Simulation summary

* Hf3Zr3TiN7 in I4mm: DFT (PBE) conventional cell volume 325.5 Å³, number of formula units Z 2
* Pd9CuAu2 in P4/mmm, tetragonal: r2SCAN meta-GGA conventional cell volume 181.1 Å³, number of atoms in the cell 12
* Ti2Pd2GaSb in Pmn2_1, orthorhombic: PET-OMat-S (machine-learned potential) conventional cell volume 227.2 Å³, number of formula units Z 2
* KRbLaYTe4 in P2/m, monoclinic: r2SCAN meta-GGA conventional cell volume 309.7 Å³, number of formula units Z 1, volume per atom 38.71 Å³
* NbPt3 in Pm-3m, cubic: HSE06 hybrid DFT conventional cell volume (Z = 1) 62.06 Å³, volume per atom 15.51 Å³
* Ta2Cd in I4/mmm, tetragonal: r2SCAN meta-GGA conventional cell volume (Z = 2) 113.3 Å³
* Cs2PtP2 in Cmcm, orthorhombic: r²SCAN+rVV10 conventional cell volume 623.4 Å³, number of formula units Z 4
* SnB4S7 in Pmn21: r²SCAN+rVV10 conventional cell volume (Z = 2) 384.2 Å³
* CdSnO2 in P2_1/m, monoclinic: r2SCAN meta-GGA conventional cell volume (16 atoms) 260.4 Å³, volume per atom 16.28 Å³
* Ac2TeS2 in P-3m1, trigonal: r²SCAN+rVV10 conventional cell volume 165.5 Å³, number of atoms in the cell 5, volume per atom 33.10 Å³
* Sr2Ca2Bi2O in Imm2, orthorhombic: r2SCAN meta-GGA conventional cell volume (Z = 2) 412.1 Å³, volume per atom 29.43 Å³
* Ag2PbGeS4 in Fmm2, orthorhombic: DFT (PBEsol) conventional cell volume (32 atoms) 743.8 Å³
* As4O6 in Cmcm: r²SCAN+rVV10 conventional cell volume 2533 Å³, number of formula units Z 12
* V3BO in Cmcm: DFT (PBEsol) conventional cell volume (Z = 4) 194.4 Å³
* BaSrAg2SbAs in C2/m: DFT (PBEsol) (remark: doubtful: it relaxed to a cell whose proportions differ from the given one's by over 8%) conventional cell volume 649.6 Å³, number of atoms in the cell 24
* selenious anhydride (SeO2) in Pmc2_1, orthorhombic: HSE06+D3 conventional cell volume 178.1 Å³, number of atoms in the cell 12, volume per atom 14.84 Å³
* hafnium monosilicide (HfSi) in Cmmm, orthorhombic: WC conventional cell volume 68.60 Å³, number of formula units Z 2
* LaTiNi2Zn in I-4m2, tetragonal: r2SCAN meta-GGA conventional cell volume 173.2 Å³, number of formula units Z 2, volume per atom 17.32 Å³
* rocksalt indium mononitride: GFN1-xTB (tight binding) conventional cell volume (Z = 4) 114.8 Å³, volume per atom 14.35 Å³
* ScTaMn4 in P-6m2, hexagonal: DFT (PBEsol) conventional cell volume 155.2 Å³, number of formula units Z 2, volume per atom 12.93 Å³
* Al3P2Bi in P-4m2, tetragonal: r2SCAN meta-GGA conventional cell volume (12 atoms) 286.7 Å³, volume per atom 23.89 Å³
* Bi8HgGe7Se20 in P3m1, trigonal: DFT-LDA conventional cell volume (Z = 1) 880.2 Å³
* Zn2Ti3O8 in P2_1/c, monoclinic: r2SCAN meta-GGA conventional cell volume (Z = 2) 343.5 Å³, volume per atom 13.21 Å³
* zinc orthosilicate (Zn2SiO4) in Pbam, orthorhombic: DFT (PBEsol) conventional cell volume (Z = 2) 127.6 Å³